Calculated properties

Task: estimate the HSE06+SOC result for the interface of Zn₀.₅Cd₀.₅S₀.₁₈₇₅Se₀.₅₆₂₅Te₀.₂₅ with Zn₀.₃₁₂₅Cd₀.₃₇₅Mg₀.₃₁₂₅S₀.₆₈₇₅Se₀.₃₁₂₅ on InP(001).
Answer: conduction band discontinuity ΔEc (positive if higher in the second layer) 0.224 eV, valence band discontinuity ΔEv (positive if higher in the first layer) 0.828 eV, computed bandgap of the first layer 1.503 eV and computed bandgap of the second layer 2.554 eV

Task: estimate the HSE06+SOC result for the interface of GaAs₁₋ₓSbₓ (x = 0.4375) with GaAs on GaAs(001).
Answer: conduction band discontinuity ΔEc (positive if higher in the second layer) -0.151 eV, valence band discontinuity ΔEv (positive if higher in the first layer) 0.590 eV, computed bandgap of the first layer 0.866 eV and computed bandgap of the second layer 1.304 eV